Within Stillinger-Weber (force field), Cd₃Hg₃Se₂S₄ (Cm) is found to have a unit cell volume of 621.7 Å³, a number of atoms in the cell of 24 and a volume per atom of 25.90 Å³.
Ti₈CN₃ (C2/m) was studied in DFT-r2SCAN, where its unit cell volume (Z = 2) equals 301.2 Å³.
Within DFT-HSE06, hemusite (Cu₆SnMoS₈) is found to have a volume of the conventional unit cell of 1287 Å³, a number of formula units Z of 4 and a volume per atom of 20.11 Å³.
CsBeAs (P4/nmm) was studied in vdW-DF3-opt1, where its conventional cell volume (6 atoms) equals 146.1 Å³.
Within DFT-HSE06, indium antimonide-IV (Cmcm) is found to have a unit-cell volume (24 atoms) of 673.1 Å³.
La₃B₄ (Immm) was studied in DFT-r2SCAN, where its unit cell volume (14 atoms) equals 275.7 Å³.
Y₂Zr₂Se₇ (C2/m) was studied in MACE-MPA-0 (machine-learned potential), where its unit cell volume equals 730.5 Å³ and its number of formula units Z equals 2.
Pt₃HgIn₂ (P4/mmm) was studied in DFT (LDA), where its unit-cell volume (Z = 1) equals 102.1 Å³.
Within GFN1-xTB (tight binding), In3P2As (P3m1) is found to have a volume of the conventional unit cell (6 atoms) of 162.2 Å³.
Within DFT-r2SCAN, KLiBe₂As₂ (P-3m1) is found to have a volume of the unit cell of 113.0 Å³ and a number of formula units Z of 1.
Within PET-OMAD-S (machine-learned potential), AuCu3-type MgPd₃ is found to have a volume of the unit cell of 59.58 Å³, a number of formula units Z of 1 and a volume per atom of 14.90 Å³.
Within r2SCAN+rVV10, Cs₂AgNbS₄ (Fddd) is found to have a unit cell volume (64 atoms) of 2001 Å³.
Ga₂AlPAs₂ (I-4m2) was studied in PET-OMat-S (machine-learned potential), where its unit-cell volume equals 272.4 Å³ and its number of atoms in the cell equals 12.
Mg₂AsBr (I-42d) was studied in DFT-r2SCAN, where its cell volume equals 454.7 Å³, its number of atoms in the cell equals 16 and its volume per atom equals 28.42 Å³.
(AsH₂Cl)(PH₂Cl) (P1) was studied in DFT-r2SCAN, where its cell volume (8 atoms) equals 148.3 Å³.
Within DFT-PBEsol, ThSb3N (P4/nmm) is found to have a volume of the unit cell of 250.3 Å³ and a number of atoms in the cell of 10.
Within MACE-MPA-0 (machine-learned potential), Ni₂InSn₂ (Pmmn) is found to have a volume of the unit cell (Z = 2) of 186.7 Å³.
Within rev-vdW-DF2, CuTiS3 (P21/m) is found to have a unit cell volume of 186.5 Å³ and a number of atoms in the cell of 10.
Within DFT-HSE06, TlCuZrSe₃ (Cmcm) is found to have a unit cell volume (24 atoms) of 582.4 Å³ and a volume per atom of 24.27 Å³.
Within DFT-r2SCAN, Ca₂Au₃Zn (Pmm2) is found to have a unit cell volume of 134.0 Å³ and a number of formula units Z of 1.
Within DFT-PBE, BaTaO₃ (Pm-3m) is found to have a cell volume of 69.69 Å³ and a number of formula units Z of 1.
LaTi₂Rh₂ (P4/nmm) was studied in DFT-r2SCAN, where its unit cell volume equals 193.1 Å³ and its number of formula units Z equals 2.
Li₃Ni₄Ge₂ (P-3m1) was studied in DFT-r2SCAN, where its unit cell volume equals 102.3 Å³ and its number of atoms in the cell equals 9.
Within PET-OMat-S (machine-learned potential), Fe₇Co (Im-3m) is found to have a cell volume V (16 atoms) of 183.7 Å³.
Within DFT-r2SCAN, MnP-type palladium monogermanide (Pnma) is found to have a volume of the conventional unit cell (8 atoms) of 129.2 Å³.
BaAgSb (P-6m2) was studied in MS-PBEl, where its cell volume V (Z = 1) equals 96.52 Å³.
Within r2SCAN+rVV10, KZr2Te4 (R-3m) is found to have a unit-cell volume (hexagonal axes) of 648.3 Å³ and a number of formula units Z of 3.
Within DFT-r2SCAN, BiAsSe (Pnma) is found to have a volume of the conventional unit cell of 330.3 Å³, a number of atoms in the cell of 12 and a volume per atom of 27.52 Å³.
Ta2TiVSi8 (Cm) was studied in DFT-PBEsol, where its cell volume (24 atoms) equals 337.7 Å³.
Within DFT-PBEsol, MgScHf₂N (P4/mmm) is found to have a conventional cell volume (Z = 1) of 87.06 Å³.
IrPtSi (P4/nmm) was studied in DFT-r2SCAN, where its unit cell volume equals 89.93 Å³, its number of atoms in the cell equals 6 and its volume per atom equals 14.99 Å³.
Ba₂IrO₃ (Immm) was studied in DFT-r2SCAN, where its unit cell volume (12 atoms) equals 209.4 Å³ and its volume per atom equals 17.45 Å³.